Simulation summary

| Crystal | Space group | System | Method | Remark | Intragrain lattice thermal conductivity along a for a grain size of 100 nm [W m⁻¹ K⁻¹] | Lattice thermal conductivity along the b axis within a single 100 nm grain [W m⁻¹ K⁻¹] | c-axis lattice thermal conductivity of a single 100 nm grain [W m⁻¹ K⁻¹] |
|---|---|---|---|---|---|---|---|
| KLiZnO$_2$ | C2/m | evaluated at temperature T = 300 K | r2SCAN | - | 2.5 | 5.2 | 2.1 |
| BaSr2CaSb2O | I4mm | at 600 K | r2SCAN+rVV10 | - | 1.1 | 1.1 | 0.43 |
| BaMg2Al2N4 | Cm | at 300 K | r2SCAN | - | 5.2 | 11 | 4.9 |
| Ba2TaAs3 | Cmcm | at 600 K | r2SCAN+rVV10 | metallic, and in good metals electrons carry most of the heat; the lattice part leaves out scattering by electrons, so may be too high | 0.88 | 0.86 | 1.4 |
| LiP | P2$_1$/c | evaluated at temperature T = 300 K | r2SCAN | - | 1.5 | 2.6 | 1.3 |
| BiPtScO$_6$ | P4$_2$nm | evaluated at temperature T = 600 K | r2SCAN | - | 4.3 | 4.3 | 4.0 |
| Ga$_2$SeS$_2$ | Cc | evaluated at temperature T = 300 K | r2SCAN | - | 3.2 | 2.9 | 4.5 |
| La$_3$BS$_6$ | Cmc2$_1$ | evaluated at temperature T = 300 K | r2SCAN | - | 1.4 | 1.2 | 1.8 |